Simulation summary

At the DFT-r2SCAN level, Na2Cd(PO4)F [Pnma] shows a volume of 13 Å³/atom.
According to DFT-r2SCAN, Y3Mg2Au3Cd [Amm2] has a field gradient Vzz (Mg) of 0.36 ×10²¹ V/m², a field gradient's asymmetry (Mg) of 0.25, a quadrupole coupling size (Mg) of 1.72 MHz, a highest NQR line (Mg) of 0.509 MHz, a field gradient Vzz (Cd) of 3.20 ×10²¹ V/m² and a field gradient's asymmetry (Cd) of 0.20.
According to DFT-HSE06, H at an interstitial site next to H at an interstitial site in 2H-WSe2 [P6_3/mmc] (remark: shallow levels aren't counted) has a highest stable charge of 2 e and a lowest stable charge of 0 e.
At the DFT-r2SCAN level, ErNiGe2 [Cmcm] shows an absorption of a small sphere in water (400 to 700 nm) of 15 μm²/μm³ and an absorption of a small sphere in water (700 to 1350 nm) of 6.8 μm²/μm³.